{"formula": "NbWMn4", "sg": "F-43m, no. 216", "xc": "r2SCAN meta-GGA", "nearest neighbours (Mn–Mn) [Å]": 2.46, "nearest neighbours (Nb–Mn) [Å]": 2.89, "nearest neighbours (W–Mn) [Å]": 2.89}
{"formula": "Ti6RuAl", "sg": "C2/m", "xc": "r2SCAN meta-GGA", "shear modulus [GPa]": 64.8, "Young's modulus [GPa]": 167, "Poisson ratio": 0.28, "density [g/cm³]": 5.32, "hydrostatic bulk modulus [GPa]": 129, "universal anisotropy index": 0.12}
{"formula": "c-In2O3", "case": "carbon-zinc pair (C_O–Zn_In)", "xc": "PBE0", "metastable transition level above valence band (+4/+3) [eV]": 0.86}
{"formula": "maleevite (BaSi2B2O8)", "xc": "r2SCAN meta-GGA", "static permittivity": 7.1}
{"formula": "TiWN3", "sg": "Pnma, no. 62", "xc": "r2SCAN meta-GGA", "density [g/cm³]": 9.83, "cohesive energy [eV/atom]": 6.34, "states at Fermi level [per eV per atom]": 0.26}
{"formula": "C16H10N4", "sg": "C2", "xc": "r2SCAN+rVV10", "hole mass (at 8° from [10−1]) [m_e]": 3.2, "hole mass (along b) [m_e]": 3.7, "hole mass (at 23° from the normal to the ab plane) [m_e]": 5.2}
{"formula": "Ni2VTeSe2", "sg": "P21/m, no. 11", "xc": "r2SCAN+rVV10", "states at Fermi level with spin-orbit coupling [per eV per atom]": 0.45}
{"formula": "RuAl(110) on Si3N4(10−10) (β-silicon nitride structure)", "xc": "r2SCAN+rVV10", "spacing [Å]": 1.87}
{"formula": "Ta2B(001) [I4/mcm]/C(100) [Fd-3m] interface", "xc": "r2SCAN+rVV10", "shortest distance across [Å]": 1.66}
{"formula": "Na2BaAl4Si4O16", "sg": "Iba2", "case": "at 600 K", "xc": "r2SCAN meta-GGA", "median free path (heat carriers) [nm]": 9.6, "median speed (heat carriers) [km/s]": 3.0, "median lifetime (heat carriers) [ps]": 3.5}
{"formula": "InAlPSb", "sg": "P3m1, no. 156", "case": "(11-20) facet, 10.6 Å film", "xc": "PBEsol+D3(BJ)", "surface ionization energy [eV]": 4.69}
{"formula": "Ag2HgSnTe2S2", "sg": "Fmm2, no. 42", "xc": "r2SCAN with spin–orbit coupling", "remark": "The undoped crystal's own electrons and holes change the coefficient by 10 μV/K or more up to 10¹⁹ per cm³ at 300 K, up to 10²⁰ at 600 K and up to 10²⁰ at 900 K, and the second set's often at heavier doping and lower temperature too. Those values, of which some even have their sign reversed, hang on the overlap, and on giving electrons and holes the same relaxation time. r2SCAN can close a real gap. HSE06 gives these bands a gap of 0.29 eV", "undoped Seebeck coefficient with scattering by density of states (300 K) [μV/K]": -58, "undoped Seebeck coefficient with scattering by density of states (600 K) [μV/K]": -32, "undoped Seebeck coefficient with scattering by density of states (900 K) [μV/K]": -29}
{"formula": "CuAuV2O6", "sg": "R3, no. 146", "xc": "DFT (PBEsol)", "remark": "doubtful: it relaxed to a cell whose proportions differ from the given one's by over 8%", "mean electronic relative permittivity": 16.81, "long-wavelength refractive index (mean over directions)": 4.100}
{"formula": "Sr18Co12O35", "sg": "P1, no. 1", "xc": "r2SCAN+U", "energy above hull [meV/atom]": 18, "density [g/cm³]": 5.23}
{"formula": "C6HN2OS4", "sg": "Fdd2, no. 43", "xc": "r2SCAN+rVV10", "site moments (O) [μB]": 0.05}
{"formula": "monoclinic TlGaSe2", "xc": "r2SCAN meta-GGA", "computed band gap [eV]": 1.72, "expt.": "band gap = 1.93 eV"}
{"formula": "KSc5Se8", "sg": "C2/m, no. 12", "xc": "r2SCAN+rVV10", "energy above hull [meV/atom]": 5, "cohesive energy [eV/atom]": 5.06, "density [g/cm³]": 4.22}
{"formula": "Ti3Nb2MoB4", "sg": "Amm2, no. 38", "xc": "r2SCAN meta-GGA", "electrons per atom (filled shells, B 2p)": 2.6, "band centre from the Fermi level (filled shells, B 2p) [eV]": -3.21}
{"formula": "NaMg2MnBr8", "sg": "P2/m, no. 10", "xc": "r2SCAN+U+rVV10 shifted to the HSE06 gap", "computed onset above band gap [eV]": 0.11, "onset of direct absorption at 10 per μm [eV]": 1.47, "direct absorption at 589 nm [per μm]": 12, "efficiency of an ideal solar cell 0.5 μm thick by direct absorption [%]": 29.0}
{"formula": "Cu4AlP2", "sg": "Cm, no. 8", "xc": "r2SCAN+rVV10", "energy of formation [eV/atom]": -0.04}
{"formula": "BaCu2Se2", "sg": "P-3m1, no. 164", "xc": "HSE06 hybrid DFT", "lattice constant a [Å]": 4.273, "lattice constant c [Å]": 7.316, "density [g/cm³]": 6.062, "mean distance to the nearest neighbour [Å]": 2.660, "shortest distance between two atoms [Å]": 2.522}
{"formula": "Ti2AlC on 4H-SiC(000-1)", "xc": "r2SCAN meta-GGA", "interface energy [J/m²]": -1.02}
{"formula": "CuScSnSe3", "sg": "P21/m, no. 11", "case": "119Sn nuclear gamma resonance (NGR) spectrum", "xc": "r2SCAN meta-GGA", "isomer shift against CaSnO3 or SnO2 (Sn) [mm/s]": 3.67, "quadrupole splitting (Sn) [mm/s]": 0.40, "field gradient Vzz (Sn) [×10²¹ V/m²]": -4.65, "field gradient's asymmetry (Sn)": 0.46}
{"formula": "UCo5", "sg": "R-3m, no. 166", "xc": "r2SCAN meta-GGA", "resistivity times mean free path along worst axis [×10⁻¹⁶ Ω m²]": 34.2, "spin polarisation of current [%]": 58}
{"formula": "RbCdCl2Br", "sg": "P4/mmm, no. 123", "case": "+2% uniaxial strain along [001]", "xc": "DFT (PBEsol)", "mean electron mass [m_e]": 0.21}
{"formula": "CsAg2RhCl6", "sg": "R-3, no. 148", "xc": "PBEsol+DMFT", "largest lasting moment of a d shell in the paramagnet [μB]": 0.038, "largest instantaneous moment of a d shell [μB]": 1.089}
{"formula": "La3GdZr4O14", "sg": "R-3m, no. 166", "xc": "r2SCAN meta-GGA", "electrons per atom (filled shells, Gd 4f)": 7.1, "band centre from the valence band top (filled shells, Gd 4f) [eV]": -2.69, "electrons per atom (filled shells, Zr 4d)": 1.7, "band centre from the valence band top (filled shells, Zr 4d) [eV]": -2.76, "electrons per atom (filled shells, O 2p)": 4.9, "band centre from the valence band top (filled shells, O 2p) [eV]": -1.73}
{"formula": "CrS", "sg": "C2/c, no. 15", "xc": "r2SCANh", "remark": "in its own antiferromagnetic order", "net moment [μB/atom]": 0.00}
{"formula": "CdInPSe", "sg": "R3m, no. 160", "case": "selenium on the phosphorus site, in the growth that favours it most", "xc": "r2SCAN+rVV10 with HSE06 band edges", "formation energy with Fermi level in mid gap [eV]": -0.28}
{"formula": "LaZnGeO", "sg": "P4/nmm, no. 129", "xc": "r2SCAN meta-GGA", "states at the Fermi level [per eV per atom]": 0.31}
{"formula": "La2Ni2Zn3Al", "sg": "Cm, no. 8", "case": "(001) facet, top layer half a plane of Zn, then Zn and La", "xc": "r2SCAN meta-GGA", "work function [eV]": 3.93}
{"formula": "CaPdSn4", "sg": "Cmcm, no. 63", "xc": "BLYP", "density of states within about 0.4 eV of the Fermi level [states/eV per atom]": 0.450}